First-principles data

crystal & symmetry & method & result \\
\hline
Cd$_4$ZnSTeSe$_3$ & C2, #5 & r2SCAN & unit-cell volume 1121 Å³; number of formula units Z 4; volume per atom 28.04 Å³ \\
VZnGa & P6$_3$/mmc, #194 & PBEsol & cell volume V 82.73 Å³; number of formula units Z 2 \\
Mg3ZnSe2Te2 & R3m & PBEsol & unit cell volume (hexagonal axes, 24 atoms) 679.4 Å³ \\
ZnMn$_2$Se$_4$ & Fd-3m, #227 & MACE-MPA-0 (machine-learned potential) & conventional cell volume (Z = 8) 1220 Å³ \\
LaB$_3$C$_3$ & Pm-3n, #223 & PBE & volume of the unit cell 118.2 Å³; number of formula units Z 2 \\
Zn$_3$SeTe$_2$ & P3m1, #156 & OFR2 & unit cell volume 155.5 Å³; number of atoms in the cell 6; volume per atom 25.92 Å³ \\
BaSr$_2$Tc$_3$O$_9$ & I4/mmm, #139 & HSE06 & cell volume V (60 atoms) 753.0 Å³ \\
Pb$_4$CdTe$_2$Se$_3$ & Cm, #8 & PBEsol & volume of the conventional unit cell 580.6 Å³; number of atoms in the cell 20 \\
K$_3$PtO$_2$ & C2/m, #12 & r2SCAN & cell volume V (12 atoms) 259.8 Å³ \\
hcp Cd & P63/mmc & HSE06+D3 & cell volume V (2 atoms) 40.92 Å³ \\
La326 & I4/mmm, #139 & SevenNet-0 (machine-learned potential) & conventional cell volume 309.2 Å³; number of formula units Z 2; volume per atom 14.06 Å³ \\
mercury selenide & R3m, #160 & PBEsol & unit cell volume (hexagonal axes, 18 atoms) 519.5 Å³ \\
Ta$_2$Zr$_3$ & Fmmm, #69 & r2SCAN & conventional cell volume 417.7 Å³; number of formula units Z 4 \\
Pr$_3$BiO$_6$ & Ia-3, #206 & HSE06 & volume of the unit cell (Z = 8) 1405 Å³; volume per atom 17.56 Å³ \\
Ba$_4$SbAs$_3$O$_{14}$ & C2/m, #12 & SevenNet-l3i5 (machine-learned potential) & conventional cell volume (44 atoms) 621.0 Å³ \\
Ag$_5$Pd$_3$Al & Imm2, #44 & EAM (force field) & cell volume V (Z = 2) 288.8 Å³ \\
Sr2LiAgIn4Sn2 & Amm2 & r²SCAN+SOC & conventional cell volume (Z = 2) 536.5 Å³; volume per atom 26.83 Å³ \\
Ni$_2$Au$_3$CuSn$_6$ & P-31c, #163 & r2SCAN & unit-cell volume 476.8 Å³; number of atoms in the cell 24 \\
zincblende scandium nitride & - & SCAN & unit cell volume (Z = 4) 116.2 Å³; volume per atom 14.53 Å³ \\
CdMg$_2$Se$_3$ & Immm, #71 & PBEsol & volume of the unit cell 252.3 Å³; number of atoms in the cell 12 \\
Mg$_3$Au$_2$Al$_5$ & I4/mmm, #139 & r2SCAN & unit cell volume (20 atoms) 380.4 Å³ \\
Ga2PAs & P3m1 & PBEsol & cell volume V 85.29 Å³; number of atoms in the cell 4 \\
LiBC7 & Pnma & r2SCAN & unit cell volume (Z = 4) 333.4 Å³ \\
Sn$_2$GeSiO$_8$ & C2, #5 & PBE & cell volume V 422.0 Å³; number of atoms in the cell 24; volume per atom 17.58 Å³ \\